Simulation summary

At the r2SCAN level, C14 YRu2 shows a conventional cell volume of 211.4 Å³ and a number of atoms in the cell of 12.

At the PET-OMAD-S+D3(BJ) (machine-learned potential) level, ordered SnS1.5Se0.5 (space group Cm) shows a conventional cell volume of 260.7 Å³, a number of atoms in the cell of 12 and a volume per atom of 21.72 Å³.

According to r2SCAN+D4, tetragonal BiOBr (space group P4/nmm) has a conventional cell volume of 126.4 Å³ and a number of formula units Z of 2.

According to r2SCAN+rVV10, filled skutterudite CeFe4P12 (space group Im-3) has a conventional cell volume of 464.4 Å³ and a number of formula units Z of 2.

According to PBEsol, TaNi4Al5 (space group P4/mmm) has a conventional cell volume of 126.3 Å³, a number of formula units Z of 1 and a volume per atom of 12.63 Å³.

According to r2SCAN, HfNbCu (space group P4/nmm) has a conventional cell volume (6 atoms) of 102.7 Å³.

At the r2SCAN level, FeAs4 (space group P21/c) shows a conventional cell volume (30 atoms) of 539.4 Å³.

According to PBEsol, SrCo3B (space group Imma) has a conventional cell volume (Z = 4) of 286.3 Å³ and a volume per atom of 14.32 Å³.

According to r2SCAN+rVV10, AgInZrS4 (space group P4122) has a conventional cell volume of 627.2 Å³ and a number of formula units Z of 4.

According to HISS, Zr5Ga (space group P4/mmm) has a conventional cell volume of 133.5 Å³ and a number of formula units Z of 1.

According to N12, Cd3Hg2Te5 (space group R3m) has a conventional cell volume (hexagonal axes) of 1049 Å³ and a number of formula units Z of 3.

At the r2SCAN+rVV10 level, AuSe2Cl (space group Cmcm) shows a conventional cell volume (16 atoms) of 363.4 Å³.

According to r2SCAN+rVV10, K2Ag2SnSe4 (space group P2/c) has a conventional cell volume of 494.5 Å³, a number of formula units Z of 2 and a volume per atom of 27.47 Å³.

According to PBEsol, ordered Mg0.25Cd0.25Zn0.5Te (space group Cm) has a conventional cell volume of 489.0 Å³ and a number of atoms in the cell of 16.

At the r2SCAN level, MgCu2-type ScAl2 shows a conventional cell volume of 431.2 Å³ and a number of formula units Z of 8.

At the r2SCAN+rVV10 level, TiZnGa2 (space group P4/mmm) shows a conventional cell volume of 58.76 Å³, a number of formula units Z of 1 and a volume per atom of 14.69 Å³.

At the PET-OMAD-S (machine-learned potential) level, MoNb (space group Fd-3m) shows a conventional cell volume of 260.5 Å³, a number of atoms in the cell of 16 and a volume per atom of 16.28 Å³.

At the r2SCAN+rVV10 level, FeSnAs (space group P21) shows a conventional cell volume of 561.6 Å³ and a number of atoms in the cell of 30.

At the r2SCAN+U level, Ag2Mg2Fe(AsO4)3 (space group C2/c) shows a conventional cell volume of 948.8 Å³ and a number of formula units Z of 4.

At the r2SCAN+U level, FrNiTiOF5 (space group Imma) shows a conventional cell volume (Z = 4) of 556.2 Å³ and a volume per atom of 15.45 Å³.

According to r2SCAN, Ta3Ir (space group Pm-3n) has a conventional cell volume (8 atoms) of 136.2 Å³.

At the r2SCAN level, Ca2BiTaO6 (space group P2_1) shows a conventional cell volume of 270.2 Å³, a number of formula units Z of 2 and a volume per atom of 13.51 Å³.

According to PBE, ordered Ga0.25Al0.75Sb0.5As0.5 (space group Amm2) has a conventional cell volume of 427.9 Å³ and a number of atoms in the cell of 16.

According to r2SCAN, Cu2Au4Zn3 (space group C2/m) has a conventional cell volume (18 atoms) of 270.2 Å³.